cubic Os₂VSi (Fm3̄m, no. 225) | DFT-PBE | cell volume V (16 atoms): 213.1 Å³
monoclinic In₂GaAs₂Sb (Cm, no. 8) | DFT-r2SCAN | volume of the unit cell: 342.6 Å³ | number of formula units Z: 2